Calculated properties

r²SCAN+rVV10 predicts that amorphous Si46Al29Zr25 oxide (remark: a learned potential made the glass) has a ρ of 3.359 g/cc, a Young's modulus of elasticity of 96.337 GPa, a ⟨CN_cation⟩ of 4.625, a mean bond length of 1.834 Å and a formation energy E_f of -3.168 eV per atom.
r²SCAN with HSE06 band edges predicts that Fe on Mg's site in Mg2CdO3 (P-3m1) has a N_unpaired (q = +3) of 3, a N_unpaired (q = +1) of 5 and a N_unpaired (q = 0) of 4.